Calculated properties

PdRb<sub>2</sub>Se<sub>2</sub> in Immm, No. 71 / r2SCAN+rVV10 / phonon entropy S<sub>ph</sub>(50 K) 38.0 J/(mol K) / phonon entropy S<sub>ph</sub>(100 K) 94.5 J/(mol K) / phonon entropy S<sub>ph</sub>(200 K) 170.0 J/(mol K) / phonon entropy S<sub>ph</sub>(298 K) 217.5 J/(mol K) / phonon entropy S<sub>ph</sub>(600 K) 303.0 J/(mol K) / phonon entropy S<sub>ph</sub>(1000 K) 366.5 J/(mol K)
CdO (cadmium monoxide) in Fm-3m, No. 225 / r2SCAN meta-GGA / phonon entropy S<sub>ph</sub>(50 K) 4.6 J/(mol K) / phonon entropy S<sub>ph</sub>(100 K) 16.6 J/(mol K) / phonon entropy S<sub>ph</sub>(200 K) 39.0 J/(mol K) / phonon entropy S<sub>ph</sub>(298 K) 55.8 J/(mol K) / phonon entropy S<sub>ph</sub>(600 K) 88.4 J/(mol K) / phonon entropy S<sub>ph</sub>(1000 K) 113.4 J/(mol K) [measured: standard entropy = 54.8 J/(mol K) (monteponite, 298.15 K)]
Ir<sub>2</sub>ZnTe<sub>4</sub> in Fd-3m, No. 227 / r2SCAN+rVV10 / phonon entropy S<sub>ph</sub>(50 K) 27.3 J/(mol K) / phonon entropy S<sub>ph</sub>(100 K) 90.3 J/(mol K) / phonon entropy S<sub>ph</sub>(200 K) 189.7 J/(mol K) / phonon entropy S<sub>ph</sub>(298 K) 254.8 J/(mol K) / phonon entropy S<sub>ph</sub>(600 K) 373.8 J/(mol K) / phonon entropy S<sub>ph</sub>(1000 K) 462.7 J/(mol K)
C6H8CoO4 in C2/c / r2SCAN+rVV10 / phonon entropy S<sub>ph</sub>(50 K) 15 J/(mol K) / phonon entropy S<sub>ph</sub>(100 K) 53 J/(mol K) / phonon entropy S<sub>ph</sub>(200 K) 131 J/(mol K) / phonon entropy S<sub>ph</sub>(298 K) 198 J/(mol K) / phonon entropy S<sub>ph</sub>(600 K) 369 J/(mol K) / phonon entropy S<sub>ph</sub>(1000 K) 540 J/(mol K)
W<sub>2</sub>ZnLi<sub>2</sub>O<sub>8</sub> in P-1, No. 2 / r2SCAN meta-GGA / phonon entropy S<sub>ph</sub>(50 K) 16 J/(mol K) / phonon entropy S<sub>ph</sub>(100 K) 57 J/(mol K) / phonon entropy S<sub>ph</sub>(200 K) 153 J/(mol K) / phonon entropy S<sub>ph</sub>(298 K) 239 J/(mol K) / phonon entropy S<sub>ph</sub>(600 K) 429 J/(mol K) / phonon entropy S<sub>ph</sub>(1000 K) 585 J/(mol K)
BaZnTiSe4 in P4/nbm / r2SCAN+rVV10 / phonon entropy S<sub>ph</sub>(50 K) 44.1 J/(mol K) / phonon entropy S<sub>ph</sub>(100 K) 111.3 J/(mol K) / phonon entropy S<sub>ph</sub>(200 K) 207.9 J/(mol K) / phonon entropy S<sub>ph</sub>(298 K) 272.3 J/(mol K) / phonon entropy S<sub>ph</sub>(600 K) 390.6 J/(mol K) / phonon entropy S<sub>ph</sub>(1000 K) 478.8 J/(mol K)
GaCoCuF<sub>6</sub> in P-31c, No. 163 / r2SCAN+U / phonon entropy S<sub>ph</sub>(50 K) 24.3 J/(mol K) / phonon entropy S<sub>ph</sub>(100 K) 71.1 J/(mol K) / phonon entropy S<sub>ph</sub>(200 K) 162.9 J/(mol K) / phonon entropy S<sub>ph</sub>(298 K) 234.0 J/(mol K) / phonon entropy S<sub>ph</sub>(600 K) 378.0 J/(mol K) / phonon entropy S<sub>ph</sub>(1000 K) 490.5 J/(mol K)
Fe<sub>2</sub>KS<sub>3</sub> in Cmcm, No. 63 / r2SCAN meta-GGA / phonon entropy S<sub>ph</sub>(50 K) 28.2 J/(mol K) / phonon entropy S<sub>ph</sub>(100 K) 73.2 J/(mol K) / phonon entropy S<sub>ph</sub>(200 K) 145.2 J/(mol K) / phonon entropy S<sub>ph</sub>(298 K) 196.8 J/(mol K) / phonon entropy S<sub>ph</sub>(600 K) 295.8 J/(mol K) / phonon entropy S<sub>ph</sub>(1000 K) 371.4 J/(mol K)
defect chalcopyrite CdIn2Te4 in I-4 / r2SCAN+rVV10 / phonon entropy S<sub>ph</sub>(50 K) 69.3 J/(mol K) / phonon entropy S<sub>ph</sub>(100 K) 150.5 J/(mol K) / phonon entropy S<sub>ph</sub>(200 K) 258.3 J/(mol K) / phonon entropy S<sub>ph</sub>(298 K) 324.8 J/(mol K) / phonon entropy S<sub>ph</sub>(600 K) 445.2 J/(mol K) / phonon entropy S<sub>ph</sub>(1000 K) 534.1 J/(mol K)
Ca2CoWO6 in P21/c / r2SCAN+U / phonon entropy S<sub>ph</sub>(50 K) 10 J/(mol K) / phonon entropy S<sub>ph</sub>(100 K) 46 J/(mol K) / phonon entropy S<sub>ph</sub>(200 K) 128 J/(mol K) / phonon entropy S<sub>ph</sub>(298 K) 199 J/(mol K) / phonon entropy S<sub>ph</sub>(600 K) 351 J/(mol K) / phonon entropy S<sub>ph</sub>(1000 K) 473 J/(mol K)
CuYOSe in P4/nmm, No. 129 / r2SCAN meta-GGA / phonon entropy S<sub>ph</sub>(50 K) 16.8 J/(mol K) / phonon entropy S<sub>ph</sub>(100 K) 47.6 J/(mol K) / phonon entropy S<sub>ph</sub>(200 K) 95.6 J/(mol K) / phonon entropy S<sub>ph</sub>(298 K) 129.6 J/(mol K) / phonon entropy S<sub>ph</sub>(600 K) 195.2 J/(mol K) / phonon entropy S<sub>ph</sub>(1000 K) 244.8 J/(mol K)
RhSbS in Pca2<sub>1</sub>, No. 29 / r2SCAN meta-GGA / phonon entropy S<sub>ph</sub>(50 K) 4.8 J/(mol K) / phonon entropy S<sub>ph</sub>(100 K) 21.9 J/(mol K) / phonon entropy S<sub>ph</sub>(200 K) 56.7 J/(mol K) / phonon entropy S<sub>ph</sub>(298 K) 82.5 J/(mol K) / phonon entropy S<sub>ph</sub>(600 K) 132.0 J/(mol K) / phonon entropy S<sub>ph</sub>(1000 K) 169.5 J/(mol K)